Simulation summary

monoclinic Al3Au3Ca (P21/m) by r2SCAN => mean Bader basin volume V_Bader of Ca 14.7 Å³, mean Bader basin volume V_Bader of Au 31.8 Å³, mean Bader basin volume V_Bader of Al 8.0 Å³
orthorhombic Zn6Rh5 (Immm) by r2SCAN => mean Bader basin volume V_Bader of Rh 16.8 Å³, mean Bader basin volume V_Bader of Zn 11.9 Å³
cubic ThFr2I6 (Fm-3m) by r2SCAN+rVV10 => mean Bader basin volume V_Bader of Fr 47.0 Å³, mean Bader basin volume V_Bader of Th 22.5 Å³, mean Bader basin volume V_Bader of I 52.4 Å³
monoclinic Ag2Ca2Si (C2/c) by r2SCAN => mean Bader basin volume V_Bader of Ca 14.7 Å³, mean Bader basin volume V_Bader of Ag 26.3 Å³, mean Bader basin volume V_Bader of Si 29.9 Å³
monoclinic Li2WP2O8 (P21/c) by r2SCAN+U => mean Bader basin volume V_Bader of Li 3.0 Å³, mean Bader basin volume V_Bader of W 11.6 Å³, mean Bader basin volume V_Bader of P 2.8 Å³, mean Bader basin volume V_Bader of O 15.7 Å³
Ca(OH)F (Pmn21) by r2SCAN => mean Bader basin volume V_Bader of Ca 12.0 Å³, mean Bader basin volume V_Bader of O 18.2 Å³, mean Bader basin volume V_Bader of H 2.1 Å³, mean Bader basin volume V_Bader of F 16.2 Å³
orthorhombic Ga8Cu3Ni2 (Cmmm) by r2SCAN => mean Bader basin volume V_Bader of Ni 13.7 Å³, mean Bader basin volume V_Bader of Cu 13.5 Å³, mean Bader basin volume V_Bader of Ga 15.0 Å³
monoclinic ZrSr3Si2O9 (P21/c) by r2SCAN => mean Bader basin volume V_Bader of Sr 16.9 Å³, mean Bader basin volume V_Bader of Zr 10.4 Å³, mean Bader basin volume V_Bader of Si 2.8 Å³, mean Bader basin volume V_Bader of O 16.5 Å³